HSE06 predicts that BeThN2 (P21/c) has a theoretical band gap of 3.33 eV.

r2SCAN predicts that rhombohedral MgZnHf2N4 (R3m) has a theoretical band gap of 1.57 eV.